When orthorhombic Ca2Cl3F in Ibam is calculated with r²SCAN+rVV10, the average volume per atom is 20.9 Å³ per atom. We ran r2SCAN on hexagonal Ti4GaC2Sb in P-6m2 and found that its bulk resistivity times mean free path along the axis where the product is largest is 62.4 ×10⁻¹⁶ Ω m². We ran r2SCAN on tetragonal Sc4HfCu5 in P4/mmm and found that its bulk modulus is 102 GPa. When tetragonal HfMnAl2 in P4/mmm is calculated with r2SCAN, the electronic density of states at the Fermi level N(EF) is 0.37 per eV per atom.